Calculated properties

Hg2OCl2 [P-1], scheme: MBD-FI, parts: layers by HSE06+MBD-FI (on r²SCAN+D4's structures) -> exfoliation energy E_exf from HSE06 with the MBD-FI dispersion correction 13.1 meV Å⁻²